Simulation summary

r2SCAN gives La12YCo7 (R-3) a volume of the unit cell (hexagonal axes, 60 atoms) of 1712 Å³. r²SCAN+rVV10 predicts that Cu2CdSiS4 (Pc) has a volume of the unit cell of 302.7 Å³ and a number of formula units Z of 2. r2SCAN gives Hf3Zr2Ni2 (Cmmm) a volume of the unit cell of 268.0 Å³ and a number of atoms in the cell of 14. r2SCAN gives Re3B (C2/m) a volume of the unit cell (16 atoms) of 197.4 Å³ and a volume per atom of 12.34 Å³. PBEsol predicts that Y3PdAl5 (P-62m) has a volume of the unit cell (9 atoms) of 181.4 Å³. r2SCAN gives ordered Cs1.5K0.5PO3F (Pmn2_1) a volume of the unit cell (28 atoms) of 548.2 Å³ and a volume per atom of 19.58 Å³. BEEF-vdW gives Ba3InO (Pm-3m) a volume of the unit cell (5 atoms) of 170.7 Å³. PBE predicts that Cd3STe2 (P3m1) has a volume of the unit cell of 199.2 Å³, a number of atoms in the cell of 6 and a volume per atom of 33.20 Å³. r2SCAN gives ZrPtSi (Pnma) a volume of the unit cell (12 atoms) of 196.2 Å³. PET-OMat-S (machine-learned potential) predicts that scheelite scandium orthovanadate has a volume of the unit cell (24 atoms) of 260.0 Å³. PBEsol predicts that Au3Li7 (C2/m) has a volume of the unit cell of 297.9 Å³, a number of atoms in the cell of 20 and a volume per atom of 14.89 Å³. PW91 gives antifluorite dirubidium selenide a volume of the unit cell of 512.8 Å³ and a number of atoms in the cell of 12. PBEsol predicts that antiperovskite Ti3InC (Pm-3m) has a volume of the unit cell (5 atoms) of 73.98 Å³. r²SCAN+rVV10 predicts that KIn4I5 (I4/m) has a volume of the unit cell (20 atoms) of 826.6 Å³. HSE06 predicts that Lu2BeZrO6 (Cmc2_1) has a volume of the unit cell (40 atoms) of 452.8 Å³ and a volume per atom of 11.32 Å³. PBE gives Hf7ZrSi8 (C2) a volume of the unit cell (32 atoms) of 549.3 Å³ and a volume per atom of 17.17 Å³. MACE-MPA-0 (machine-learned potential) gives Cr3Pd2 (Fmmm) (remark: doubtful: it relaxed to a cell whose proportions differ from the given one's by over 8%) a volume of the unit cell of 274.6 Å³, a number of atoms in the cell of 20 and a volume per atom of 13.73 Å³. PBE predicts that TiS (titanium monosulphide) (Cmcm) has a volume of the unit cell of 118.9 Å³ and a number of formula units Z of 4. PBEsol predicts that Ti5Co4Cu (P4/mmm) has a volume of the unit cell of 129.4 Å³ and a number of formula units Z of 1. r2SCAN predicts that Co2RuInC (P4/mmm) has a volume of the unit cell of 60.50 Å³ and a number of formula units Z of 1. r2SCAN gives Ba2SbAsO6 (Cm) a volume of the unit cell of 602.3 Å³ and a number of atoms in the cell of 40. PET-MAD-S 1.6 (machine-learned potential) predicts that Cs2CdZnF6 (Fm-3m) has a volume of the unit cell of 652.0 Å³, a number of formula units Z of 4 and a volume per atom of 16.30 Å³. HSE12 predicts that Hg4Cu (I4/mmm) has a volume of the unit cell (Z = 2) of 215.4 Å³. PET-OMat-S (machine-learned potential) gives Ge5Si2C (Cmm2) a volume of the unit cell of 310.3 Å³ and a number of atoms in the cell of 16. r²SCAN+rVV10 gives Ca3CdO4 (Cmmm) a volume of the unit cell of 214.4 Å³ and a number of formula units Z of 2. r²SCAN+rVV10 predicts that CsAu4 (P-6m2) has a volume of the unit cell of 165.2 Å³ and a number of atoms in the cell of 5. r2SCAN gives Ti3HfAl2C2 (P3m1) a volume of the unit cell of 116.5 Å³, a number of formula units Z of 1 and a volume per atom of 14.56 Å³. BLYP gives LiMgPO4 (lithium magnesium orthophosphate) (Pnma) a volume of the unit cell (Z = 4) of 295.7 Å³. rev-vdW-DF2 gives Hf2SnS6 (C2/m) a volume of the unit cell (18 atoms) of 405.6 Å³ and a volume per atom of 22.53 Å³. PBEsol predicts that L12 PtPd3 (Pm-3m) has a volume of the unit cell (Z = 1) of 58.51 Å³. PBEsol predicts that Mg2ZnO3 (C2/m) has a volume of the unit cell (Z = 4) of 227.3 Å³. SCAN gives WRh2Al (P4/mmm) a volume of the unit cell of 54.51 Å³ and a number of formula units Z of 1.